Calculated properties

formula, space group, case, functional, result
PtGe4, Ccce, (010) surface, r2SCAN meta-GGA, work function 4.73 eV
Ba3Au2In4, C2/m, "(100) surface, ending in Au over In", r2SCAN meta-GGA, work function 3.01 eV
MgCuAu6, P4/mmm, -, r2SCAN meta-GGA, V_zz(Mg) -0.07 ×10²¹ V/m²; (V_xx − V_yy)/V_zz at the Mg site 0.00; absolute value of the nuclear quadrupole coupling constant of magnesium 0.350 MHz; highest ν_NQR(Mg) 0.105 MHz
GaAl3N4, #215, Vac_N defect, HSE06 hybrid DFT, E(0/−) - E_VBM 4.37 eV; E_CBM - E(0/−) 0.26 eV